DFT results

PBEsol+DMFT at 600 K with a fixed double counting run on Mn5Al2B2 (space group Cmce) finished: share of the density of states projected onto magnetic ions at the poorer gap edge in dynamical mean-field theory (0 if there is no gap or a wide band sets it) = 0.00 %, average long-lived magnetic moment of the Mn atoms from DMFT = 1.53 Bohr magnetons
hybrid DFT (HSE06) run on PbTe₂ (space group Pa3̄), (110) face, Te termination above Pb (out of Pb₂Te₂) and Te, from the bulk band edges finished: valence band maximum below the vacuum level = 4.37 eV
DFT (r2SCAN) run on delafossite AgRhO2 (space group R-3m), at 600 K finished: frequency below which phonons contribute 50% of κL in 100 nm grains = 154 cm^-1, frequency below which phonons contribute 90% of κL in 100 nm grains = 271 cm^-1
hybrid DFT (HSE06) run on ordered Rb₀.₅Li₀.₅Br (space group P4/nmm) finished: computed band gap = 4.98 eV
DFT (r2SCAN) run on CaNi2Ga2B (space group P4/mmm) finished: NN Ni–B separation = 1.98 angstrom, NN Ni–Ga separation = 2.45 angstrom, NN Ca–B separation = 2.75 angstrom
DFT (r2SCAN) run on AgCuCdSiTe₄ (space group I4̄) finished: slope of Eg(T) at T = 300 K = -0.21 meV/K, zero-point renormalisation (ZPR) of Eg = -36 meV, ΔEg at 300 K relative to the static-lattice gap = -78 meV, band gap shift ΔEg at 300 K relative to 0 K = -42 meV, mean ε∞ = 10.30
HSE06+SOC run on C6H6CdINO3 (space group P-1), holes (remark: The holes are so heavy that they may hop rather than move in bands, which the calculation assumes) finished: absolute Seebeck coefficient S(T = 300 K) at doping level N = 1e+18 cm⁻³ = 720 μV K⁻¹, absolute Seebeck coefficient S(T = 300 K) at doping level N = 1e+19 cm⁻³ = 522 μV K⁻¹, absolute Seebeck coefficient S(T = 300 K) at doping level N = 1e+20 cm⁻³ = 322 μV K⁻¹, absolute Seebeck coefficient S(T = 300 K) at doping level N = 1e+21 cm⁻³ = 108 μV K⁻¹
r2SCAN+U run on Na₃Ni₅O₁₀ (space group P1̄) finished: formation enthalpy = -1.19 eV atom⁻¹
r2SCAN+rVV10 run on a-Al₂O₃-HfO₂-MgO (molar ratio 24.2:46:29.8) (remark: a learned potential made the glass; this method failed its lab check; its conductivities tend to be low) finished: κAF at 100 K = 0.396 W/(m·K), κAF at 150 K = 0.602 W/(m·K), κAF at 200 K = 0.763 W/(m·K), κAF at 250 K = 0.882 W/(m·K), κAF at 400 K = 1.08 W/(m·K), κAF at 500 K = 1.14 W/(m·K)
DFT (r2SCAN) run on Na₃MoO₄F (space group Pnma) finished: electron effective mass mn* (density of states) = 13 m0, NC (300 K) = 1.2e+21 cm⁻³, energy separation between the two lowest conduction bands = 0.00 eV, hole eff. mass = 5.4 m0, density of states effective mass of holes = 9.1 m0, NV (300 K) = 6.8e+20 cm⁻³
r2SCAN+rVV10 run on Au₇Hg (space group Fm3̄m) finished: modulus of rigidity (G) = 15 GPa, Young's modulus (Y) = 43 GPa
DFT (r2SCAN) run on Cs₁₂Rb₃Au₄ (space group Im3̄m), (310) face (remark: perhaps lowered by a distortion) finished: surface energy per unit area = 0.10 J m-2